{"compound": "rhombohedral Er₃Pt₄", "space_group": "R3̄", "system": "(145̄0) facet", "method": "r²SCAN", "WF [eV]": 3.78}
{"compound": "TaNiB2", "space_group": "Pnma", "system": "(210) surface, no spin", "method": "r²SCAN", "WF [eV]": 4.69}